With DFT (PBEsol), we obtain for monoclinic LaAlSeS (Pm) ((001)-plane biaxial strain: -1.6%) (remark: doubtful: differences from other cells or methods may come from unequal k-meshes, smearings or other settings; without LO-TO splitting) a maximum zone-center phonon frequency (no LO-TO splitting) of 320 cm-1. With DFT (r2SCAN), we obtain for tetragonal Pt-Au compound Pt5Au (P4/mmm) ((001) biaxial strain, ε∥ = +2.4%, ε⊥ = 0) (remark: without LO-TO splitting) a maximum zone-center phonon frequency (no LO-TO splitting) of 164 cm-1.